BiCsS2 [#160] by PBEsol+D3(BJ) => cell volume (hexagonal axes, 12 atoms) 341.7 Å³
SnCdAu [#216] by GGA-PBEsol => cell volume (Z = 4) 275.5 Å³